Simulation summary

When ordered MnIn0.5Al0.5 (P4/mmm) is calculated with PBEsol, the elastic constant C12 is 56.13 GPa, the elastic constant C13 is 93.09 GPa, the elastic constant C33 is 157.0 GPa, the elastic constant C44 is 90.12 GPa, the Poisson's ratio (Hill average) is 0.258 and the longitudinal speed of sound in a polycrystal is 5.608 km/s.
We ran PBEsol on FeCo2Ge (P4/mmm) and found that its elastic constant C12 is 91.06 GPa, its elastic constant C13 is 197.5 GPa, its elastic constant C33 is 267.8 GPa, its elastic constant C44 is 127.6 GPa, its largest spin moment on one atom is 2.692 μB and its magnetocrystalline anisotropy (positive for an easy axis) is -0.050 meV/atom.
We ran LDA on HfCo2Cu (P4/mmm) and found that its elastic constant C12 is 161.1 GPa, its elastic constant C13 is 175.1 GPa, its elastic constant C33 is 298.3 GPa, its elastic constant C44 is 126.3 GPa, its largest spin moment on one atom is 0.309 μB and its Poisson's ratio (Hill average) is 0.302.